1. tantalum niobium oxide (Ta₃NbO₅) in Cm, #8: DFT (PBEsol) unit cell volume 207.9 Å³, number of atoms in the cell 18